First-principles data

| Formula | Symmetry | System | Method | Quantum efficiency at 470 nm [%] | Saturation current density [A/cm²] |
|---|---|---|---|---|---|
| MgSnP2 | P41212 | wavelength: 470, thickness: 500, diameter: 20, bias: 1.2, gap: HSE06, bands: semilocal | a photodiode's simulation (drift-diffusion, with HSE06's gap and AMSET on r2SCAN's bands) | 100 | 6152.5 |